Computed values

compound & space group & functional & remark & B/G & speed of sound (longitudinal) [km/s] & shear sound velocity [km/s] & Debye sound velocity v$_{D}$ [km/s] & Debye characteristic temperature [K] & minimum lattice contribution to the thermal conductivity [W m-1 K-1] \\
\hline
HfMn6Sn6 & P6/mmm & DFT-r2SCAN & metallic, and in good metals electrons carry most of the heat & 1.29 & 4.01 & 2.48 & 2.73 & 306 & 0.71 \\